ZrTi4CoSb2 in I4/mcm was studied in r2SCAN meta-GGA, where its volume of the unit cell (Z = 4) equals 583.0 Å³ and its volume per atom equals 18.22 Å³.
Within r2SCAN meta-GGA, orthorhombic Y3In5 in #65 is found to have a volume of the conventional unit cell of 410.1 Å³, a number of formula units Z of 2 and a volume per atom of 25.63 Å³.
hexagonal Sr2PdGa3 in #191 was studied in r2SCAN meta-GGA, where its cell volume equals 306.1 Å³ and its number of atoms in the cell equals 12.
orthorhombic Ba2YGeS5 in #36 was studied in r2SCAN+rVV10, where its volume of the unit cell (Z = 4) equals 948.6 Å³.
orthorhombic Ca2IrRhN2 in #47 was studied in HSE03+SOC, where its cell volume (6 atoms) equals 98.69 Å³.
trigonal GeSn10C in #156 was studied in PET-OMat-S (machine-learned potential), where its volume of the unit cell equals 386.6 Å³ and its number of atoms in the cell equals 12.
Within r2SCAN meta-GGA, CuMnTe2 in Pca21 is found to have a conventional cell volume of 888.6 Å³, a number of atoms in the cell of 32 and a volume per atom of 27.77 Å³.
Mo2Co3Cu in P-6m2 was studied in EAM (force field), where its unit cell volume equals 79.53 Å³, its number of atoms in the cell equals 6 and its volume per atom equals 13.25 Å³.
Within SevenNet-0 (machine-learned potential), rhombohedral Y3SbO6 in #148 is found to have a cell volume (hexagonal axes) of 936.4 Å³ and a number of atoms in the cell of 60.
marcasite-type FeSe2 in Pnnm was studied in PET-OMat-S (machine-learned potential), where its unit cell volume equals 99.56 Å³ and its number of formula units Z equals 2.
W2Se5O in I4/mmm was studied in DFT (PBEsol), where its cell volume equals 413.9 Å³ and its number of atoms in the cell equals 16.
tetragonal CH4N2Se in #129 was studied in r2SCAN+D3(BJ), where its cell volume V equals 188.0 Å³ and its number of formula units Z equals 2.